{"compound": "Sn₃VSe₈", "space_group": "P2/m", "method": "rev-vdW-DF2", "remark": "another spin order may be lower", "net magnetic moment [μB per formula unit]": 0.79}
{"compound": "GaInS₃", "space_group": "P3m1", "method": "r²SCAN+rVV10", "net moment per formula unit [μB]": 0.00}
{"compound": "RhRuV", "space_group": "P6₃/mmc", "method": "r²SCAN", "total magnetic moment per formula unit [μB]": 0.00}
{"compound": "Ni₃MnSc₂", "space_group": "Cmmm", "method": "r²SCAN", "remark": "another spin order may be lower", "magnetic moment per formula unit [μB]": 4.43}
{"compound": "Cu₃SbTe₄", "space_group": "I4̄2m", "method": "r²SCAN+rVV10", "net magnetic moment [μB/formula unit]": 0.00}
{"compound": "MnB₃", "space_group": "C2/m", "method": "mTASK", "remark": "other calculations of this phase find no net moment", "total spin moment [μB/formula unit]": 1.78}
{"compound": "In₂Te₂S", "space_group": "Imm2", "method": "r²SCAN+rVV10", "magnetic moment per formula unit [μB]": 0.00}
{"compound": "BaAu3Ge", "space_group": "P4/nmm", "method": "r²SCAN", "net moment [μB/formula unit]": 0.00}
{"compound": "Ni₆CoV₂", "space_group": "Fmmm", "method": "r²SCAN", "total spin moment per formula unit [μB]": 0.00}
{"compound": "Pb₃AgK", "space_group": "I4mm", "method": "LDA", "magnetic moment [μB/formula unit]": 0.00}
{"compound": "Sc3B4", "space_group": "Immm", "method": "r²SCAN+rVV10", "magnetic moment [μB/formula unit]": 0.87}
{"compound": "OsRb₂F₆", "space_group": "Fm3̄m", "method": "PBEsol", "remark": "another spin order may be lower", "net magnetic moment [μB per formula unit]": 2.00}